Q: What does r²SCAN give for Zr4Fe7Ge6 in Im-3m (+4.5% biaxial strain in the (001) plane) (remark: doubtful: two programs disagree under PBEsol)?
A: The shortest distance from Fe to its first shell of neighbours is 2.472 Å.